Cs4Br9Cl3 (Pm) by r2SCAN+rVV10 => enthalpy of formation -1.20 eV/atom
Zr₂NiAs₂ (P6₃/mmc, #194) by r2SCAN+rVV10 => magnetic moment 0.00 μ_B/atom
KU₂Se₆ (Immm, #71) by GGA-PBE => density 6.61 g/cm^3, decomposition energy ΔEd (compound minus competing phases) -29 meV atom⁻¹, cohesive energy 4.32 eV/atom, D(EF) 1.21 per eV per atom
TaS₂, isolated sheet by PET-MAD-S 1.6 (machine-learned potential) => lowest Γ-point phonon frequency excluding acoustic modes (imaginary reported as negative) 196.8 cm^-1
SrAu₂GeSe₄ (I222, #23) by r2SCAN+rVV10 => density 6.84 g/cm^3, cohesive energy 3.76 eV/atom
KAlSn (P63/mmc), temperature: 300, grain: 50 by Boltzmann equation in PET-MAD, on a structure that the potential relaxed and DFT didn't => mean lattice thermal conductivity κL at 300 K (BTE, machine learning potential) 5.01 W/(m K), maximum directional lattice thermal conductivity κ_lat at T = 300 K (BTE with MLIP force constants) 6.85 W/(m K), lowest directional lattice thermal conductivity at 300 K from the Boltzmann transport equation with a machine-learning interatomic potential 1.34 W/(m K), anisotropy factor κ_lat(max)/κ_lat(min) at T = 300 K from the BTE with MLIP force constants 5.12, directionally averaged lattice thermal conductivity κL of the isotopically pure crystal at 300 K from the phonon BTE with an ML potential 5.16 W/(m K), MLIP-BTE average phonon linewidth normalized by frequency at 300 K 1.9 %
Cd₃In₂Te₆ (R3, #146) by r²SCAN => effective mass of electrons 0.17 m0
B11 TiAg (P4/nmm) by r²SCAN => unscreened plasma frequency ωp from the r²SCAN functional 4.41 eV, electrical resistivity of a square nanowire 8 nm wide at 300 K (r2SCAN) 17.5 uOhm cm, phonon contribution to the resistivity at 77 K (Ziman formula, r2SCAN meta-GGA) 1.64 uOhm cm, r2SCAN phonon-limited TCR at 300 K 0.36 % per K, Drude mean free time of electrons at 300 K from the r2SCAN functional 24.2 fs, resistivity anisotropy ρ_max/ρ_min 1.81
EuGdO₂Br (C2/m, #12) by GGA-PBE => enthalpy of formation -2.94 eV/atom
ZrOF₂·6H₂O (P2/m, #10) by r²SCAN => enthalpy of formation -1.54 eV/atom
NaAl(CO₃)(OH)₂ (Imma, #74) by r2SCAN+rVV10 => magnetic moment 0.00 μ_B/atom
Ta₂CN (R3̄m, #166) by r²SCAN => elastic shear modulus 177 GPa, elastic modulus (E) 449 GPa
BaCu₂As₂ (I4/mmm, #139) by r²SCAN => minimum plasma energy over polarizations 3.37 eV, solar absorptance αs (flat surface) 49 %, −ε1/ε2 at 555 nm 0.00, optical reflectivity at a wavelength of 555 nm 34 %, T_vis (daylight, 10 nm thick film) 62 %, reflectance difference between polarizations at 555 nm 45 points
RuRh₂AgZn₄ (I4/mmm, #139) by r²SCAN => enthalpy of formation -0.23 eV/atom
Ba2LaRuO6 (R-3) by r²SCAN => magnetic moment 0.00 μ_B/atom
MgAg₂Cd (Fm3̄m, #225) by LDA => D(E) averaged from about 0.2 eV below to about 0.2 eV above EF 0.253 states/eV per atom, average Fermi velocity 13.94 10⁵ m/s
Li5SbO5 (C2/m), neutral Li vacancy (site 2 of 3), 33-atom cell by GGA-PBEsol => computed width of the largest electronic gap close to EF 2.838 eV, computed HOMO-LUMO gap 0.000 eV
Al₃N₂As (P3m1, #156) by GGA-PBEsol => D(E) averaged from about 0.2 eV below to about 0.2 eV above EF 0.213 states/eV per atom, isotropically averaged Drude plasma energy 4.568 eV, basal-plane Drude plasma energy ħω_p 4.925 eV, c-axis Drude plasma frequency 3.751 eV, directionally averaged resistivity–mean free path product 17.45 10⁻¹⁶ Ω m², (ρλ)_ab 15.51 10⁻¹⁶ Ω m²
Ti₃Mn₂Sb₃O (P6₃/mcm, #193) by r²SCAN => cell volume per atom 16.4 Å³/atom
double perovskite BaYMn₂O₆ (C2/m, #12) by r²SCAN => max. atomic moment 2.97 μ_B, Js 0.71 T, magnitude of the spin polarisation P at the Fermi energy 100 %, FM stabilisation energy against the most favourable competing order 11 meV per magnetic atom
LaNiIr4 (Cmmm) by r²SCAN => density 15.69 g/cm^3, cohesive energy 6.49 eV/atom, D(EF) 0.97 per eV per atom
PtRhCu₂ (I4̄m2, #119), on the lattice of PtAgCu2 by GGA-PBEsol => magnetic moment 0.19 μ_B/atom
pyrite-type MgSe₂ by BLYP => reciprocal of the direction-averaged inverse hole effective mass 0.820 m0
TeOBr₂ (P2₁/m, #11) by r2SCAN+D4 => computed bandgap 2.20 eV